| Formula | Symmetry | Case | Functional | Remark | Result | experiment |
|---|---|---|---|---|---|---|
| eta-TiNi$_{3}$(0001) surface | - | 6.2 Å thick layer | PBEsol | - | work function Φ 5.07 eV | - |
| Fm-3m MgO(100) on Fm-3m PbS(100) | - | - | r2SCAN+rVV10 | - | ideal work of separation 0.512 J m⁻²; shortest distance across the interface 2.98 Å; interfacial dipole 0.104 eV | - |
| orthorhombic intermetallic TiNi$_{2}$Au | Pmmn, no. 59 | - | r2SCAN | - | titanium 3d density of states at the Fermi energy per eV per titanium atom 0.80; nickel 3d density of states at the Fermi energy per eV per nickel atom 0.43; gold 5d density of states at the Fermi energy per eV per gold atom 0.13 | - |
| monoclinic intermetallic VFe$_{4}$Ga | C2/m, no. 12 | - | r2SCAN | - | E$_{f}$ -0.10 eV per atom | - |
| tetragonal intermetallic La$_{2}$RhIn$_{8}$ | P4/mmm, no. 123 | - | r2SCAN | - | N(E) within ~0.4 eV of E$_{F}$ 0.395 states/eV per atom | - |
| orthorhombic intermetallic RuAl$_{2}$ | Fddd, no. 70 | - | r2SCAN + spin-orbit coupling | The undoped crystal's own electrons and holes change the coefficient by 10 μV/K or more up to 10¹⁸ per cm³ at 300 K, up to 10¹⁹ at 600 K and up to 10¹⁹ at 900 K, and the second set's often at heavier doping and lower temperature too. Those values hang on the gap, and on giving electrons and holes the same relaxation time. HSE06 gives these bands a gap of 0.58 eV | S$_{a}$ (undoped, 300 K) 290 μV/K; S$_{a}$ (undoped, 600 K) 183 μV/K; S$_{a}$ (undoped, 900 K) 148 μV/K; intrinsic S$_{bb}$(300 K) 183 μV/K; intrinsic S$_{bb}$(600 K) 84 μV/K; intrinsic S$_{bb}$(900 K) 46 μV/K | - |
| monoclinic rubidium rhenium fluoride Rb$_{2}$ReF$_{7}$ | C2/c, no. 15 | - | r2SCAN | - | Re quadrupolar coupling constant C$_{Q}$ (absolute value) 1071 MHz; highest NQR transition frequency for Re 316 MHz | - |
| Cs2TiI4 | Fmmm | - | r2SCAN+U+rVV10 | - | electron effective mass along [100] 5.1 m₀; electron effective mass along b 5.3 m₀; electron effective mass along c 6.5 m₀ | - |
| orthorhombic Ag2 Cl4 H1 Na1 | Fmm2, no. 42 | - | r2SCAN | - | calculated E$_{g}$ (direct) 3.38 eV | - |
| L12 Fe3Al | Pm-3m | - | r2SCAN | - | magnetic moment on the iron atom 2.58 μB; magnetic moment on the aluminum atom -0.18 μB | Fe3Al (D03, Fm-3m): ordered moment 1.46 μB (for Fe, 298 K, A site, neutron diffraction) |
| orthorhombic Ru$_{2}$Ge$_{3}$ | - | - | HSE06 | - | calculated E$_{g}$ (direct) 0.86 eV; calculated density 9.34 g/cm^3; energy relative to the most stable decomposition products -89 meV per atom | band gap 0.52 eV (orthorhombic, resistivity vs temperature), density 9.23 g/cm³ (orthorhombic Ru2Ge3 type, X-ray density) |
| orthorhombic intermetallic Ti$_{2}$Ir$_{2}$Rh$_{3}$Pt | Fmmm, no. 69 | - | HSEsol | - | calculated band-gap energy 0.00 eV | - |